Al2 Sc3 (P4_2/mnm) was studied in r2SCAN (remark: metallic, and in good metals electrons carry most of the heat), where its bulk over shear modulus equals 1.42, its longitudinal sound speed equals 7.09 km/s, its transverse sound speed equals 4.27 km/s, its mean sound speed equals 4.72 km/s, its Debye temperature equals 508 K and its minimum lattice thermal conductivity equals 1.1 W/(m K). Within r2SCAN with HSE06 band edges, a F-for-O substitution in silver selenite (Ag2SeO3) (P2_1/c) (site 4e at 0.31 0.22 0.81) is found to have an emission width at 300 K (hole capture at charge 0) of 0.61 eV. Mn3 Se6 Si2 (P-31c) was studied in r2SCAN, where its mean Bader basin volume (Mn) equals 12.8 Å³, its mean Bader basin volume (Si) equals 10.6 Å³ and its mean Bader basin volume (Se) equals 31.3 Å³. Within r2SCAN, Ag2 Mg1 Zn9 (R-3m) (remark: metallic, and in good metals electrons carry most of the heat) is found to have a bulk over shear modulus of 1.77, a longitudinal sound speed of 4.62 km/s, a transverse sound speed of 2.62 km/s, a mean sound speed of 2.91 km/s, a Debye temperature of 349 K and a minimum lattice thermal conductivity of 0.89 W/(m K). Within r2SCAN+rVV10 shifted to the HSE06 gap, C12H20O4 (P21) is found to have an onset of direct absorption at 1 per μm of 7.04 eV, a computed onset above band gap of 0.46 eV, an onset of direct absorption at 10 per μm of 8.22 eV, a direct absorption at 589 nm of 0.00 per μm and an efficiency of an ideal solar cell 0.5 μm thick by direct absorption of 0.0 %. Within r2SCAN+rVV10, As1 Ba6 Sb3 (P2_1/c) is found to have a hole mass (along b) of 2.7 m_e, a hole mass (at 4° from a) of 3.5 m_e and a hole mass (at 4° from the normal to the ab plane) of 5.3 m_e. Within r2SCAN, Ag5 Sr1 Y4 (P4/mmm) is found to have an energy of formation of -0.32 eV/atom. Au3 Y2 Zn6 (P-62m) was studied in r2SCAN, where its resistivity times mean free path along worst axis equals 19.6 ×10⁻¹⁶ Ω m². Within HSE06, a missing Sb atom in Cd1 In1 Sb1 Te1 (R3m) (remark: further charges may be stable) is found to have a transition level above valence band (+3/+1) of 0.21 eV, a transition level below conduction band (+3/+1) of 0.60 eV, a transition level above valence band (+1/-1) of 0.53 eV and a transition level below conduction band (+1/-1) of 0.28 eV. Within EAM (force field), Pd7 Ti1 (I4/mmm) (+1.2% biaxial strain in the (100) plane) is found to have a lowest optical phonon at the zone centre (negative if imaginary) of 78.23 cm⁻¹. O4 Te3 U4 (I4/mmm) (+4.5% uniaxial strain along [001]) was studied in r2SCAN (remark: doubtful), where its density of states within about 0.4 eV of the Fermi level equals 0.929 states/eV per atom and its spin polarisation near the Fermi level equals 99.14 %. CsOsF8 (P4/nmm) was studied in r2SCAN, where its largest spin moment within a sphere equals 0.48 μB.